DFT results

Calculations on LaMoO4 (Cmcm) with r2SCAN+U yield a vibrational entropy at 50 K of 12.0 J/(mol K), a vibrational entropy at 100 K of 38.4 J/(mol K), a vibrational entropy at 200 K of 91.8 J/(mol K), a vibrational entropy at 298 K of 134.4 J/(mol K), a vibrational entropy at 600 K of 225.0 J/(mol K) and a vibrational entropy at 1000 K of 298.2 J/(mol K).
Calculations on ZnSeF (C2) with r²SCAN yield a vibrational entropy at 50 K of 16.5 J/(mol K), a vibrational entropy at 100 K of 39.9 J/(mol K), a vibrational entropy at 200 K of 76.8 J/(mol K), a vibrational entropy at 298 K of 102.9 J/(mol K), a vibrational entropy at 600 K of 152.4 J/(mol K) and a vibrational entropy at 1000 K of 189.9 J/(mol K).
Calculations on K2CaSi2O5(CO3) (P6322) with r²SCAN yield a vibrational entropy at 50 K of 20 J/(mol K), a vibrational entropy at 100 K of 76 J/(mol K), a vibrational entropy at 200 K of 186 J/(mol K), a vibrational entropy at 298 K of 272 J/(mol K), a vibrational entropy at 600 K of 462 J/(mol K) and a vibrational entropy at 1000 K of 623 J/(mol K).
Calculations on rhombohedral Fe₂NiO₁₂P₃ (R-3c) with r2SCAN+U yield a vibrational entropy at 50 K of 18 J/(mol K), a vibrational entropy at 100 K of 74 J/(mol K), a vibrational entropy at 200 K of 198 J/(mol K), a vibrational entropy at 298 K of 306 J/(mol K), a vibrational entropy at 600 K of 553 J/(mol K) and a vibrational entropy at 1000 K of 763 J/(mol K).
With r²SCAN, we obtain for orthorhombic magnesium dititanate (MgTi2O5) (Cmc2₁) a vibrational entropy at 50 K of 4.0 J/(mol K), a vibrational entropy at 100 K of 23.2 J/(mol K), a vibrational entropy at 200 K of 76.8 J/(mol K), a vibrational entropy at 298 K of 128.8 J/(mol K), a vibrational entropy at 600 K of 245.6 J/(mol K) and a vibrational entropy at 1000 K of 341.6 J/(mol K). As measured, MgTi2O5 (Cmcm) has a standard entropy of 30.4 cal/(mol K) (298.16 K, low-temperature calorimetry).
With r2SCAN+rVV10, we obtain for SnSO4 (P-1) a vibrational entropy at 50 K of 19.8 J/(mol K), a vibrational entropy at 100 K of 50.4 J/(mol K), a vibrational entropy at 200 K of 99.0 J/(mol K), a vibrational entropy at 298 K of 135.6 J/(mol K), a vibrational entropy at 600 K of 217.2 J/(mol K) and a vibrational entropy at 1000 K of 286.8 J/(mol K). As measured, SnSO4 (Pnma) has a standard entropy of 138.3 J/(mol K) (298.15 K).
With r2SCAN+rVV10, we obtain for Ba3AlS4Br (Pnma) a vibrational entropy at 50 K of 49.5 J/(mol K), a vibrational entropy at 100 K of 131.4 J/(mol K), a vibrational entropy at 200 K of 250.2 J/(mol K), a vibrational entropy at 298 K of 330.3 J/(mol K), a vibrational entropy at 600 K of 480.6 J/(mol K) and a vibrational entropy at 1000 K of 594.0 J/(mol K).
With r2SCAN+U+rVV10, we obtain for triclinic chromium tantalum fluoride (CrTa₂F₁₂) (P-1) a vibrational entropy at 50 K of 51 J/(mol K), a vibrational entropy at 100 K of 136 J/(mol K), a vibrational entropy at 200 K of 285 J/(mol K), a vibrational entropy at 298 K of 398 J/(mol K), a vibrational entropy at 600 K of 630 J/(mol K) and a vibrational entropy at 1000 K of 814 J/(mol K).
Calculations on orthorhombic strontium iron oxide (Sr₄Fe₄O₁₁) (Cmmm) with r2SCAN+U yield a vibrational entropy at 50 K of 23 J/(mol K), a vibrational entropy at 100 K of 103 J/(mol K), a vibrational entropy at 200 K of 274 J/(mol K), a vibrational entropy at 298 K of 416 J/(mol K), a vibrational entropy at 600 K of 712 J/(mol K) and a vibrational entropy at 1000 K of 946 J/(mol K).
With r²SCAN, we obtain for monoclinic calcium titanium tin oxide (Ca₂Ti₂SnO₈) (C2/m) a vibrational entropy at 50 K of 12 J/(mol K), a vibrational entropy at 100 K of 49 J/(mol K), a vibrational entropy at 200 K of 146 J/(mol K), a vibrational entropy at 298 K of 233 J/(mol K), a vibrational entropy at 600 K of 428 J/(mol K) and a vibrational entropy at 1000 K of 585 J/(mol K).
Calculations on CrB-type GeY with r²SCAN yield a vibrational entropy at 50 K of 5.8 J/(mol K), a vibrational entropy at 100 K of 23.2 J/(mol K), a vibrational entropy at 200 K of 51.4 J/(mol K), a vibrational entropy at 298 K of 70.0 J/(mol K), a vibrational entropy at 600 K of 104.0 J/(mol K) and a vibrational entropy at 1000 K of 129.4 J/(mol K).
With r2SCAN+rVV10, we obtain for tetragonal Mg₂Se₄Si (I-42m) a vibrational entropy at 50 K of 33.6 J/(mol K), a vibrational entropy at 100 K of 85.4 J/(mol K), a vibrational entropy at 200 K of 169.4 J/(mol K), a vibrational entropy at 298 K of 229.6 J/(mol K), a vibrational entropy at 600 K of 344.4 J/(mol K) and a vibrational entropy at 1000 K of 432.6 J/(mol K).